Simulation summary

r²SCAN gives triclinic Sc8CoCu2 [No. 2] a formation energy of -0.08 eV per atom.
r²SCAN gives cubic Cu3AsS4 [No. 215] a highest phonon energy of 41 meV.
HSE predicts that monoclinic NaTl3In2Cl6 [No. 12] has a computed band gap of 2.32 eV.
r²SCAN predicts that tetragonal YScN2 [No. 123] has a mean electron effective mass of 0.24 electron masses.
r2SCAN with spin–orbit coupling gives orthorhombic SiO2 [No. 58] a valence spin splitting of 0.00 meV, a valence spin splitting coefficient α of 0.00 eV Å, a conduction spin splitting of 0.00 meV and a conduction spin splitting coefficient α of 0.00 eV Å.
r²SCAN gives tetragonal HfZrNi2Cu2Al2 [No. 115] an electrons per atom (filled shells, Hf 5d) of 3.4, a band centre from the Fermi level (filled shells, Hf 5d) of -2.78 eV, an electrons per atom (filled shells, Zr 4d) of 3.3, a band centre from the Fermi level (filled shells, Zr 4d) of -2.59 eV, an electrons per atom (filled shells, Ni 3d) of 8.8 and a band centre from the Fermi level (filled shells, Ni 3d) of -2.00 eV.
HSE predicts that monoclinic RbKV2O6 [No. 15] has a computed band gap of 4.65 eV.
r2SCAN+rVV10 gives Fr2Li2HfPo4 [C222] a field gradient Vzz (Fr) of -7.77 ×10²¹ V/m², a field gradient's asymmetry (Fr) of 0.57, a field gradient Vzz (Hf) of 1.59 ×10²¹ V/m², a field gradient's asymmetry (Hf) of 0.26, a quadrupole coupling size (Hf) of 130 MHz and a highest NQR line (Hf) of 27.6 MHz.
r2SCAN+rVV10 predicts that monoclinic Cd3AsIBr2 [No. 6] has a quadrupole coupling size (I) of 697 MHz and a highest NQR line (I) of 208 MHz.
r²SCAN predicts that orthorhombic Zr2O3 [No. 62] has an electron mass (along b) of 0.24 m_e, an electron mass (along c) of 0.78 m_e and an electron mass (along a) of 2.0 m_e.
HSE12s+SOC gives Li2InBS4 [I-4] a computed band gap of 4.15 eV.
the study of adsorption in HSE06+D4 (starting from r2SCAN's structures) gives a thortveitite-type Cd2As2O7(110) slab an adsorption energy of H by HSE06+D4 of 0.627 eV.
r2SCAN+rVV10 gives CaHfN2 [R-3m] a volume of 12.9 Å³ per atom.
r²SCAN predicts that rhombohedral MnNi6Pt12 [No. 148] has a plasma frequency of 3.34 eV, a rms Fermi velocity of 2.52 ×10⁵ m/s, a resistivity times mean free path of 14.7 ×10⁻¹⁶ Ω m², a lowest plasma frequency of 3.17 eV, a highest plasma frequency of 3.65 eV and a resistivity times mean free path along best axis of 13.2 ×10⁻¹⁶ Ω m².
r2SCAN+rVV10 gives a cubic VFeSb(100) slab [No. 216] a work function of 3.64 eV.
r²SCAN gives neutral Ag on the P site in triclinic RhAgP2O8 [No. 2] (36-atom simulation cell) a density of states within about 0.4 eV of the Fermi level of 0.265 states/eV per atom, a spin polarisation near the Fermi level of -5.03 %, a net spin moment of the cell of 2.026 μB and a largest spin moment on one atom of 0.599 μB.